Computed values

Calculations on Ba2IrO5 (space group No. 62) with r2SCAN yield a Ba rms displacement from equilibrium along a, ⟨u_a²⟩^(1/2), at 298 K of 0.097 Å, a √⟨u_b²⟩ of Ba at 298 K of 0.085 Å, an rms displacement of Ba along c at 298 K of 0.089 Å, an Ir rms displacement from equilibrium along a, ⟨u_a²⟩^(1/2), at 298 K of 0.065 Å, a √⟨u_b²⟩ of Ir at 298 K of 0.060 Å and an rms displacement of Ir along c at 298 K of 0.064 Å.
With r²SCAN+rVV10, we obtain for CsAgCl2 (space group No. 129) an rms displacement of Cs along c at 298 K of 0.156 Å, a √⟨u_⊥c²⟩ of Cs at 298 K of 0.193 Å, an rms displacement of Ag along c at 298 K of 0.160 Å, a √⟨u_⊥c²⟩ of Ag at 298 K of 0.206 Å, an rms displacement of Cl along c at 298 K of 0.194 Å and a √⟨u_⊥c²⟩ of Cl at 298 K of 0.200 Å.